Computed values

Formula  Space group  Case  Theory  Remark  Result
trigonal Ca2MnS3 (calcium manganese sulfide)  P-3m1  on the lattice of Ca2MgS3  LDA+U  -  electron effective mass 0.41 m_e
trigonal Ti10Si7 (titanium silicide)  P-31m  -  r²SCAN  -  Ti–Si nearest-neighbor distance 2.43 angstrom; NN Ti–Ti separation 2.61 angstrom
tetragonal Lu15YV16O64 (lutetium yttrium vanadium oxide)  I-4m2  -  r²SCAN  -  volume 12.8 Å³/atom
tungstenite (tungsten disulphide)  P6_3/mmc  +3.38% shear strain between [11-20] and [0001]  GFN1-xTB (tight binding)  doubtful: it relaxed to a cell whose proportions differ from the given one's by over 8%  wavenumber of the lowest-lying optical phonon at the Brillouin zone centre (negative if imaginary) 21.17 1/cm
tetragonal Mn-Fe-Al compound Mn2Fe5Al  I4/mmm  wavelength: 633, thickness: 10  r²SCAN  -  smallest eigenvalue of the plasma frequency tensor 2.17 eV; ωp,mid/ωp,max (principal values) 1; reflectivity at 633 nm 65 %; plasmonic FOM (−Re ε/Im ε) at 633 nm 0.20; L* colour parameter 84; a* (+ red, − green) -1
layered perovskite BaLa4Ti4O15  -  -  r²SCAN  -  formation energy relative to the convex hull 20 meV atom⁻¹; cohesive energy (E_coh) 6.88 eV/atom; ρ 6.27 g cm⁻³
tetragonal bismuth copper oxyselenide  P4/nmm  -  r²SCAN+SOC  The undoped crystal's own electrons and holes change the coefficient by 10 μV/K or more up to 10¹⁸ per cm³ at 300 K, up to 10²⁰ at 600 K and up to 10²⁰ at 900 K, and the second set's often at heavier doping and lower temperature too. Those values, of which some even have their sign reversed, hang on the gap, and on giving electrons and holes the same relaxation time. r2SCAN usually makes a gap too narrow. HSE06 gives these bands a gap of 0.72 eV  thermoelectric power of the undoped crystal parallel to the a axis at 300 K -173 μV K⁻¹; thermoelectric power of the undoped crystal parallel to the a axis at 600 K -124 μV K⁻¹; thermoelectric power of the undoped crystal parallel to the a axis at 900 K -119 μV K⁻¹; thermoelectric power of the undoped crystal parallel to the c axis at 300 K -171 μV K⁻¹; thermoelectric power of the undoped crystal parallel to the c axis at 600 K -42 μV K⁻¹
rhombohedral Ca-Rh-Cu compound Ca2Rh3Cu  R-3m  -  r²SCAN  -  elastic modulus c11 203 GPa; elastic modulus c12 105 GPa; elastic modulus c13 70.1 GPa; elastic modulus c33 171 GPa; elastic modulus c44 41.0 GPa; elastic modulus c14 8.0 GPa